crystal & symmetry & system & theory & zero phonon line (electron capture at charge +1) [eV] & relaxation energy (electron capture at charge +1) [eV] & mean phonon energy (electron capture at charge +1) [meV] & lower bound on the Huang Rhys factor (electron capture at charge +1) & classical barrier to nonradiative capture (electron capture at charge +1) [eV] & emission peak if radiative (electron capture at charge +1) [eV] \\
\hline
La2S3 & Pnma & O on S's site, site 4c at 0.01 0.25 0.39 & r2SCAN+rVV10 with HSE06 band edges & 1.47 & 0.74 & 32 & 23.5 & 0.18 & 0.72 \\